DFT results

According to r2SCAN, Li2MgI4 (space group P2/m, #10) has a cell volume (Z = 1) of 213.9 Å³ and a volume per atom of 30.55 Å³.

At the r2SCAN level, LiCu2O3 (space group Pmmn, #59) shows a unit cell volume (Z = 2) of 115.7 Å³.

According to PET-OMat-S (machine-learned potential), Ag3BiO4 (space group I-42m, #121) has a conventional cell volume (Z = 2) of 287.1 Å³.

At the optPBE-vdW level, CsKNiCl5 (space group Imm2, #44) shows a unit cell volume (16 atoms) of 486.1 Å³ and a volume per atom of 30.38 Å³.

According to PBEsol, MnNi (space group Amm2, #38) has a volume of the conventional unit cell (4 atoms) of 42.83 Å³ and a volume per atom of 10.71 Å³.

According to r2SCAN, Co8Ga (space group I4/mmm, #139) has a unit cell volume of 200.1 Å³ and a number of atoms in the cell of 18.

At the r2SCAN+U level, Li2WCl6 (space group P-1, #2) shows a cell volume V of 213.9 Å³ and a number of formula units Z of 1.

At the r2SCAN level, henmilite Ca2Cu[B(OH)4]2(OH)4 (space group P-1, #2) shows a cell volume (Z = 2) of 477.3 Å³.

According to MEAM (force field), Ti3Ni3Al2 (space group Pm, #6) has a unit cell volume (Z = 1) of 110.7 Å³.

At the r2SCAN+rVV10 level, BeSbF5 (space group Pnma, #62) shows a conventional cell volume (Z = 4) of 395.6 Å³.

According to PET-OMat-S (machine-learned potential), Ca2WSeO8 (space group P2/c, #13) has a unit cell volume of 319.2 Å³ and a number of formula units Z of 2.

According to MACE-MPA-0 (machine-learned potential), CdZn4S4Se (space group R3m, #160) has a volume of the unit cell (hexagonal axes) of 661.8 Å³ and a number of formula units Z of 3.

According to PBEsol, Fe5Rh3 (space group Im-3m, #229) has a unit cell volume (Z = 2) of 202.4 Å³.

At the r2SCAN level, Hf2InB3 (space group P-3m1, #164) shows a volume of the conventional unit cell of 156.1 Å³ and a number of formula units Z of 2.

At the SOGGA level, Ti3Nb3Pt2 (space group R32) shows a volume of the conventional unit cell (hexagonal axes) of 383.9 Å³ and a number of formula units Z of 3.

At the r2SCAN+rVV10 level, C40 TaSi2 (space group P6222, #180) shows a unit cell volume of 129.1 Å³ and a number of atoms in the cell of 9.

According to r2SCAN, AuAg9In2 (space group Cmmm, #65) has a unit cell volume (24 atoms) of 433.1 Å³ and a volume per atom of 18.04 Å³.

According to r2SCAN+rVV10, LaAuPH (space group P3m1) has a unit cell volume (4 atoms) of 70.27 Å³ and a volume per atom of 17.57 Å³.

At the r2SCAN level, Sc4AsSe3 (space group I4/mmm, #139) shows a conventional cell volume (16 atoms) of 326.7 Å³.

At the r2SCAN level, Heusler MnNi2Sb shows a volume of the unit cell (Z = 4) of 219.3 Å³.

According to r2SCAN, Cu2CoAl3 (space group P4/mmm, #123) has a volume of the conventional unit cell of 74.36 Å³, a number of atoms in the cell of 6 and a volume per atom of 12.39 Å³.

At the PBEsol level, Na3HoCl6 (space group P21/c, #14) shows a conventional cell volume of 492.4 Å³ and a number of atoms in the cell of 20.

According to N12-SX, Pb2AlNbO6 (space group Fm-3m) has a cell volume of 480.1 Å³, a number of formula units Z of 4 and a volume per atom of 12.00 Å³.

At the r2SCAN level, Cs3AsO4 (space group I-43m, #217) shows a volume of the conventional unit cell (Z = 2) of 392.8 Å³.